[DFT (r2SCAN)] Nb6Mo5Pd (Immm): atomic volume = 17 Å3/atom